## K2Pt(CN)4I2 (space group P21/c)
r2SCAN + spin-orbit coupling results
valence spin splitting: 0.00 meV
valence spin splitting coefficient α: 0.00 eV Å
conduction spin splitting: 0.00 meV
conduction spin splitting coefficient α: 0.00 eV Å

## Rb2YGaSi4O12 (space group C2/c)
r2SCAN + spin-orbit coupling results
valence spin splitting: 0.00 meV
valence spin splitting coefficient α: 0.00 eV Å
conduction spin splitting: 0.00 meV
conduction spin splitting coefficient α: 0.00 eV Å

## SrSn(PO4)2 (space group C2/c)
r2SCAN + spin-orbit coupling results
valence spin splitting: 0.00 meV
valence spin splitting coefficient α: 0.00 eV Å
conduction spin splitting: 0.00 meV
conduction spin splitting coefficient α: 0.00 eV Å

## CNS2F5 (space group P-1)
r2SCAN + spin-orbit coupling results
valence spin splitting: 0.00 meV
valence spin splitting coefficient α: 0.00 eV Å
conduction spin splitting: 0.00 meV
conduction spin splitting coefficient α: 0.00 eV Å

## LiAgCu2Br4 (space group I-42m)
r2SCAN + spin-orbit coupling results
valence spin splitting: 5 meV
valence spin splitting coefficient α: 0.14 eV Å
conduction spin splitting: 0.00 meV

## ordered Ba1.5Sr0.5SiO4 (space group P-3m1)
r2SCAN + spin-orbit coupling results
valence spin splitting: 0.00 meV
valence spin splitting coefficient α: 0.00 eV Å
conduction spin splitting: 0.00 meV
conduction spin splitting coefficient α: 0.00 eV Å

## C7H8O2S2 (space group P21/c)
r2SCAN + spin-orbit coupling results
valence spin splitting: 0.00 meV
valence spin splitting coefficient α: 0.00 eV Å
conduction spin splitting: 0.00 meV
conduction spin splitting coefficient α: 0.00 eV Å

## Ti(SeO3)2 (space group P21/c)
r2SCAN + spin-orbit coupling results
valence spin splitting: 0.00 meV
valence spin splitting coefficient α: 0.00 eV Å
conduction spin splitting: 0.00 meV
conduction spin splitting coefficient α: 0.00 eV Å

## TlScSiS4 (space group P21/m)
r2SCAN + spin-orbit coupling results
valence spin splitting: 0.00 meV
valence spin splitting coefficient α: 0.00 eV Å
conduction spin splitting: 0.00 meV
conduction spin splitting coefficient α: 0.00 eV Å

## Ba2AgScO4 (space group P4/mmm)
r2SCAN + spin-orbit coupling results
valence spin splitting: 0.00 meV
valence spin splitting coefficient α: 0.00 eV Å
conduction spin splitting: 0.00 meV
conduction spin splitting coefficient α: 0.00 eV Å

## LiTlPo (space group P4/nmm)
r2SCAN + spin-orbit coupling results
valence spin splitting: 0.00 meV
valence spin splitting coefficient α: 0.00 eV Å
conduction spin splitting: 0.00 meV
conduction spin splitting coefficient α: 0.00 eV Å

## C3H5N5O (space group P21/c)
r2SCAN + spin-orbit coupling results
valence spin splitting: 0.00 meV
valence spin splitting coefficient α: 0.00 eV Å
conduction spin splitting: 0.00 meV
conduction spin splitting coefficient α: 0.00 eV Å

## disodium peroxide (space group P-62m)
r2SCAN + spin-orbit coupling results
valence spin splitting: 0.00 meV
conduction spin splitting: 0.00 meV

## CaSbO2At (space group Cmcm)
r2SCAN + spin-orbit coupling results
valence spin splitting: 0.00 meV
valence spin splitting coefficient α: 0.00 eV Å
conduction spin splitting: 0.00 meV
conduction spin splitting coefficient α: 0.00 eV Å

## NaSr2InBr6 (space group R3)
r2SCAN + spin-orbit coupling results
valence spin splitting: 13 meV
valence spin splitting coefficient α: 0.06 eV Å
conduction spin splitting: 0.00 meV
conduction spin splitting coefficient α: 0.07 eV Å

## ordered SrZr0.2Ti0.8O3 (space group P4/mmm)
r2SCAN + spin-orbit coupling results
valence spin splitting: 0.00 meV
valence spin splitting coefficient α: 0.00 eV Å
conduction spin splitting: 0.00 meV
conduction spin splitting coefficient α: 0.00 eV Å

## Ac2GeI2 (space group R-3m)
r2SCAN + spin-orbit coupling results
valence spin splitting: 0.00 meV
valence spin splitting coefficient α: 0.00 eV Å
conduction spin splitting: 0.00 meV
conduction spin splitting coefficient α: 0.00 eV Å

## scheelite-type yttrium vanadate
r2SCAN + spin-orbit coupling results
valence spin splitting: 0.00 meV
valence spin splitting coefficient α: 0.00 eV Å
conduction spin splitting: 0.00 meV
conduction spin splitting coefficient α: 0.00 eV Å

## YbClF (space group P4/nmm)
r2SCAN + spin-orbit coupling results
valence spin splitting: 0.00 meV
valence spin splitting coefficient α: 0.00 eV Å
conduction spin splitting: 0.00 meV
conduction spin splitting coefficient α: 0.00 eV Å

## C3H12Ag2Br2N6S3 (space group P2/c)
r2SCAN + spin-orbit coupling results
valence spin splitting: 0.00 meV
valence spin splitting coefficient α: 0.00 eV Å
conduction spin splitting: 0.00 meV
conduction spin splitting coefficient α: 0.00 eV Å

## tellurium(IV) fluoride (space group C2/c)
r2SCAN + spin-orbit coupling results
valence spin splitting: 0.00 meV
valence spin splitting coefficient α: 0.00 eV Å
conduction spin splitting: 0.00 meV
conduction spin splitting coefficient α: 0.00 eV Å

## (NS2)(AsF6) (space group C2/m)
r2SCAN + spin-orbit coupling results
valence spin splitting: 0.00 meV
valence spin splitting coefficient α: 0.00 eV Å
conduction spin splitting: 0.00 meV
conduction spin splitting coefficient α: 0.00 eV Å

## C7H7Cl5Ru (space group P-1)
r2SCAN + spin-orbit coupling results
valence spin splitting: 0.00 meV
valence spin splitting coefficient α: 0.00 eV Å
conduction spin splitting: 0.00 meV
conduction spin splitting coefficient α: 0.00 eV Å

## CsMgAsO4 (space group R-3)
r2SCAN + spin-orbit coupling results
valence spin splitting: 0.00 meV
valence spin splitting coefficient α: 0.00 eV Å
conduction spin splitting: 0.00 meV
conduction spin splitting coefficient α: 0.00 eV Å

## C10H16N2O9S3 (space group P-1)
r2SCAN + spin-orbit coupling results
valence spin splitting: 0.00 meV
valence spin splitting coefficient α: 0.00 eV Å
conduction spin splitting: 0.00 meV
conduction spin splitting coefficient α: 0.00 eV Å

## AcCd3P3 (space group P63/mmc)
r2SCAN + spin-orbit coupling results
valence spin splitting: 0.00 meV
valence spin splitting coefficient α: 0.00 eV Å
conduction spin splitting: 0.00 meV
conduction spin splitting coefficient α: 0.00 eV Å

## C5HN7 (space group P21/c)
r2SCAN + spin-orbit coupling results
valence spin splitting: 0.00 meV
valence spin splitting coefficient α: 0.00 eV Å
conduction spin splitting: 0.00 meV
conduction spin splitting coefficient α: 0.00 eV Å

## CsKTlSb (space group Amm2)
r2SCAN + spin-orbit coupling results
valence spin splitting: 200 meV
conduction spin splitting: 90 meV

## Li2Nb2SeS3 (space group P3m1)
r2SCAN + spin-orbit coupling results
valence spin splitting: 0.00 meV
conduction spin splitting: 10 meV

## Rb2PtAs2 (space group Cmcm)
r2SCAN + spin-orbit coupling results
valence spin splitting: 0.00 meV
valence spin splitting coefficient α: 0.00 eV Å
conduction spin splitting: 0.00 meV
conduction spin splitting coefficient α: 0.00 eV Å

## C30H16N4 (space group P-1)
r2SCAN + spin-orbit coupling results
valence spin splitting: 0.00 meV
valence spin splitting coefficient α: 0.00 eV Å
conduction spin splitting: 0.00 meV
conduction spin splitting coefficient α: 0.00 eV Å

## LaBiS3 (space group P21/m)
r2SCAN + spin-orbit coupling results
valence spin splitting: 0.00 meV
valence spin splitting coefficient α: 0.00 eV Å
conduction spin splitting: 0.00 meV
conduction spin splitting coefficient α: 0.00 eV Å